Calculated properties

| Crystal | Symmetry | Case | Theory | Remark | Result |
|---|---|---|---|---|---|
| BaSrLaBiO6 | P-1 | (001) surface, ending in 2 O over LaBi and, on the other side, ending in O over BaSr, O and O | r2SCAN meta-GGA | - | mean surface energy 0.89 J/m²; filled surface states above valence top 0.39 eV; empty surface states below conduction bottom 0.73 eV; mean tensile surface stress averaged over directions 0.6 N/m |
| La$_3$Ga$_5$ | Cmcm | - | r2SCAN meta-GGA | - | reflectance (450 nm) 49 %; reflectance (550 nm) 53 %; reflectance (633 nm) 55 %; reflectance (650 nm) 55 % |
| zircon-type YVO$_4$(100)/zircon-type GdVO$_4$(100) | - | - | r2SCAN+rVV10 | - | work of separation 1.59 J/m²; shortest distance across 2.29 Å; interface dipole 0.0730 eV |
| C$_{14}$H$_9$BrN$_2$ | P2$_1$ | - | r2SCAN+rVV10 | - | shear modulus 5.9 GPa; Young's modulus 15.3 GPa; Poisson ratio 0.30; density 1.76 g/cm³; hydrostatic bulk modulus 13.0 GPa; universal anisotropy index 6.9 |
| Ga$_3$SbNAs$_3$ | Amm2 | at the lattice parameters of Ga$_3$AlNAs$_3$ | DFT (PBEsol) | - | lowest optical phonon at the zone centre (negative if imaginary) 24.66 cm⁻¹ |
| Ti$_2$Pt$_3$ | Cmcm | - | DFT (PBEsol) | - | formation energy -0.94 eV/atom |
| C26H24N2O4 | P-1 | - | r2SCAN+rVV10 | - | electron mass (at 13° from [11−1]) 2.3 m_e; electron mass (at 28° from a) 4.4 m_e; electron mass (at 25° from [1−1−1]) 7.6 m_e |
| zinc blende GaSb | F$\bar{4}$3m | V$_\text{Sb}$-Be$_\text{Ga}$ pair | HSE06 hybrid DFT | v_Sb can rearrange into a lower defect | binding energy (positive if they attract) (Be_Ga(-1) + v_Sb(+1) + 2 h⁺ → Be_Ga–v_Sb(+2)) 0.62 eV; binding energy (positive if they attract) (Be_Ga(-1) + v_Sb(+1) → Be_Ga–v_Sb(0)) 0.40 eV |
| Ni$_3$Fe(110) surface | P4/mmm | 3.5 Å thick layer | HSE12s | - | calculated band gap 0.00 eV |
| Ta4Ru | I4/m | (110) surface, 10.2 Å film | PET-OMAD-S (machine-learned potential) | - | surface energy 3.14 J/m2 |
| Bi$_7$ScTi$_6$O$_{24}$ | P1 | - | r2SCAN shifted to the HSE06 gap | - | refractive index at long wavelengths 2.35; electronic permittivity 5.51; refractive index at 589 nm 2.43; birefringence at long wavelengths 0.047; birefringence at 589 nm 0.055; Abbe number 23 |
| Ca$_2$IrZn$_3$ | P6$_3$/mmc | - | r2SCAN meta-GGA | - | reflectance (450 nm) 52 %; reflectance (550 nm) 51 %; reflectance (633 nm) 63 %; reflectance (650 nm) 64 % |
| Ca$_4$BiSbS | I4mm | hole-type charge carriers | r2SCAN + SOC | The undoped crystal's own electrons and holes change the coefficient by 10 μV/K or more up to 10¹⁸ per cm³ at 900 K, and the second set's often at heavier doping and lower temperature too. Those values hang on the gap, and on giving electrons and holes the same relaxation time. r2SCAN usually makes a gap too narrow | Seebeck coefficient at 900 K (doping 1e+18 per cm³) 467 μV/K; Seebeck coefficient at 900 K (doping 1e+19 per cm³) 348 μV/K; Seebeck coefficient at 900 K (doping 1e+20 per cm³) 178 μV/K; Seebeck coefficient at 900 K (doping 1e+21 per cm³) 58 μV/K |
| Ca$_3$IrIn$_3$Sn$_2$ | P$\bar{6}$2m | - | HSE06 hybrid DFT | - | calculated band gap 0.00 eV |
| MnPd$_{14}$Sn | P4/mmm | - | r2SCAN meta-GGA | - | electrons per atom (filled shells, Mn 3d) 5.4; band centre from the Fermi level (filled shells, Mn 3d) -2.95 eV; electrons per atom (filled shells, Pd 4d) 9.3; band centre from the Fermi level (filled shells, Pd 4d) -2.55 eV; electrons per atom (filled shells, Sn 5s) 1.3; band centre from the Fermi level (filled shells, Sn 5s) -8.31 eV |
| Ni$_3$Rh$_4$Ir$_2$ | C2/m | - | r2SCAN meta-GGA | - | electrons per atom (filled shells, Ni 3d) 8.7; band centre from the Fermi level (filled shells, Ni 3d) -2.17 eV; electrons per atom (filled shells, Rh 4d) 8.2; band centre from the Fermi level (filled shells, Rh 4d) -3.20 eV; electrons per atom (filled shells, Ir 5d) 7.9; band centre from the Fermi level (filled shells, Ir 5d) -3.71 eV |
| Cd$_2$GeP$_4$ | Pnma | - | r2SCAN meta-GGA | - | elastic constant (C44) 26.8 GPa; elastic constant (C55) 28.9 GPa; elastic constant (C66) 21.7 GPa |
| RbNaBr2 | R-3m | - | r2SCAN+rVV10 | - | electron mass (in the ab plane) 0.37 m_e; electron mass (along c) 0.36 m_e |
| La$_3$Zn$_3$SbSi$_2$O$_{14}$ | P321 | - | r2SCAN meta-GGA | - | bulk over shear modulus 2.91; longitudinal sound speed 5.64 km/s; transverse sound speed 2.74 km/s; mean sound speed 3.08 km/s; Debye temperature 387 K; minimum lattice thermal conductivity 1.1 W/(m K) |
| CoNiGe$_4$ | R$\bar{3}$m | - | r2SCAN meta-GGA | - | volume 14.9 Å³/atom |
| CaPtAgGa$_2$ | P4/nmm | - | r2SCAN meta-GGA | - | states at Fermi level with spin-orbit coupling 0.48 per eV per atom |
| NiS | P4$_2$/mnm | - | r2SCAN meta-GGA | - | reflectance (450 nm) 58 %; reflectance (550 nm) 68 %; reflectance (633 nm) 70 %; reflectance (650 nm) 70 % |
| CsYMgSe$_3$ | Cmcm | - | r2SCAN+rVV10 | - | energy above hull 12 meV/atom; cohesive energy 4.35 eV/atom; density 4.32 g/cm³ |
| Ba$_2$SrIn$_2$As$_4$ | C2/m | - | r2SCAN + SOC | The undoped crystal's own electrons and holes change the coefficient by 10 μV/K or more up to 10¹⁸ per cm³ at 600 K and up to 10¹⁹ at 900 K, and the second set's often at heavier doping and lower temperature too. Those values, of which some even have their sign reversed, hang on the gap, and on giving electrons and holes the same relaxation time. r2SCAN usually makes a gap too narrow. HSE06 gives these bands a gap of 0.73 eV | undoped Seebeck coefficient (third, 300 K) 86 μV/K; undoped Seebeck coefficient (third, 600 K) 64 μV/K; undoped Seebeck coefficient (third, 900 K) 46 μV/K |
| Ca$_2$PH | P$\bar{3}$m1 | - | DFT (PBEsol) | - | lowest optical phonon at the zone centre (negative if imaginary) -416.2 cm⁻¹ |
| CuZnGaSe$_3$ | I$\bar{4}$2d | - | r2SCAN+rVV10 | - | volume 21.8 Å³/atom |
| Pt$_2$NiSn | I4/mmm | - | r2SCAN meta-GGA | - | states at the Fermi level 0.45 per eV per atom |
| ZnBeGe2N4 | I-4 | (100) surface | r2SCAN meta-GGA | - | surface energy 2.51 J/m2 |
| C$_9$H$_8$O$_4$S | P$\bar{1}$ | - | r2SCAN+rVV10 | - | mean Bader basin volume (C) 9.2 Å³; mean Bader basin volume (H) 5.0 Å³; mean Bader basin volume (O) 16.7 Å³; mean Bader basin volume (S) 23.0 Å³ |
| LaYTe$_3$ | Cmcm | V$_\text{Te}$ defect, site (0, 0.35, 0.56), multiplicity 8, Wyckoff letter f | HSE06 hybrid DFT | further charges may be stable | transition level above valence band (+2/+1) 0.48 eV; transition level below conduction band (+2/+1) 0.09 eV; transition level above valence band (+1/0) 0.55 eV; transition level below conduction band (+1/0) 0.02 eV |
| LiCuGa2Se2S2 | C2 | - | TM | doubtful: it includes the strain energy of another functional's geometry | energy of mixing from LiCuGa2Se4 and LiCuGa2S4 in the I-42m structure 2.028 meV/atom |
| Mg$_2$ScTiIr$_2$Zn$_2$ | P$\bar{4}$m2 | at the lattice parameters of Mg$_2$TiVIr$_2$Zn$_2$ | r2SCAN meta-GGA | - | bulk modulus 175 GPa |